## BiY₃Sb₂ in Immm
r²SCAN+rVV10 results
abs(CQ) for Sb: 7.80 MHz
highest zero-field quadrupole resonance frequency of the Sb nuclei: 2.28 MHz

## HgSrO₂ in R3̄m
DFT (r2SCAN) results
energy above the convex hull: 0.0 meV/atom
atomisation energy per atom: 3.84 eV/atom
D_calc: 6.58 g/cm3
formation energy with SOC: -1.864 eV/atom

## LiAgHgSiTe4 in Pc
DFT (r2SCAN) results
remark: doubtful: it includes the strain energy of another functional's geometry
formation energy from the elements: -0.34 eV/atom

## GaAl₂Ag₃Sc₃Li₃ in Imm2
DFT-PBEsol results
lowest Γ-point phonon frequency excluding acoustic modes (imaginary reported as negative): 73.13 cm^-1

## PdGa5 in I4/mcm
DFT (r2SCAN) results
average vibrational frequency of the palladium atoms: 129 cm^-1
average vibrational frequency of the gallium atoms: 123 cm^-1

## In₂Te₂S in Imm2
r²SCAN + SOC results
intrinsic thermopower at 900 K: -492 uV/K

## Ag2AuSbS4 in Pmn21
DFT (r2SCAN) results
mean Ag Bader volume: 21.2 Å^3
mean Au Bader volume: 26.5 Å^3
mean Sb Bader volume: 20.1 Å^3
mean S Bader volume: 25.6 Å^3

## FeMgF₆ in R3̄
DFT (r2SCAN) results
average volume per atom: 11.8 A^3/atom